First-principles data

Compound  Symmetry  Case  Functional  Remark  Result
Ce4Tm11S22  C2/m, no. 12  (20-1) slab, terminated by S over CeS (out of CeS3) and Tm and, on the other side, terminated by 2 S (out of CeS3) over Tm  DFT (r2SCAN)  -  avg. surface energy γ_s 0.89 J m⁻²; average of the principal surface stresses (mean of both faces, tension positive) 1.0 N/m
I4/mcm TlInTe2(100)/P63mc CdSe(10-10)  -  -  r2SCAN+rVV10  -  work of separation per unit area 0.258 J m⁻²; minimum distance across the interface d_min 3.03 Å; potential step due to the interface dipole -0.327 eV
P-1 HfZrO4(110) [baddeleyite (110)]/P42/mnm MnO2(100)  -  -  r2SCAN+rVV10  -  work of separation per unit area 1.19 J m⁻²; minimum distance across the interface d_min 1.83 Å; potential step due to the interface dipole -1.39 eV
Al2B2P3As  P3m1  (11-20) surface, 8.8 Å film  PET-MAD-S 1.6 (machine-learned potential)  -  surface energy 0.42 J m⁻²
C16H24Cl4CuN2  C2, no. 5  -  r2SCAN+rVV10  -  local magnetic moment on Cu 0.57 Bohr magnetons
LiNb3O8  Cmcm  interstitial Li  r2SCAN with HSE06 band edges  further charges may be stable  number of unpaired electrons in the +1 charge state 0.00; number of unpaired electrons in the 0 charge state 1
SrCaTiO4  Cmcm, no. 63  -  DD-r2SCANH  -  calculated electronic band gap 4.07 eV
VWMoPd  P4/nmm, no. 129  -  DFT (PBEsol)  -  mean atomic volume 14.7 Å3/atom
NiCN2 (nickel cyanamide)  P63/mmc, no. 194  -  r2SCAN and HSE06  -  static ε_r 10.4
Rb2AcPuTe4  P2/m, no. 10  -  r2SCAN+rVV10  -  max. atomic-sphere spin moment m_s 4.99 Bohr magnetons
Rb2RhSe2  Immm  -  r2SCAN+rVV10 shifted to the HSE06 gap  -  long-wavelength index of refraction 2.79; high-frequency dielectric constant 7.77; optical anisotropy Δn in the long-wavelength limit 1.645; Δn(589 nm) 2.343; energy at which direct absorption first reaches 1 per micrometre 1.47 eV; calculated E_onset − E_g 0.11 eV
KAgHfTe2Se  P21/m  N on Se's site  hybrid DFT (HSE06)  -  (0/-1) CTL above the VBM 0.03 eV; (0/-1) CTL below the CBM 0.59 eV
InAlGa2As2Sb2  Cm, no. 8  -  hybrid DFT (HSE06)  -  electron band mass 0.07 m0
melt-quenched amorphous (La2O3)0.333(HfO2)0.533(PbO)0.133  -  -  DFT (r2SCAN)  a learned potential made the glass  zero-frequency dielectric constant 23.3
CaHf4S8  R-3m  -  DFT (r2SCAN)  -  average net Bader charge per Ca atom 1.53 e; average net Bader charge per Hf atom 2.12 e; average net Bader charge per S atom -1.25 e
melt-quenched amorphous O60La40  -  Yb_La, averaged over sites  hybrid DFT (HSE06)  this method missed its lab check; a learned potential made the glass; only 1 of 6 sites gave a value  E_t − E_V, vertical transition 0 → +1 -0.24 eV; vertical transition level (0 → +1), depth below the conduction band minimum 4.87 eV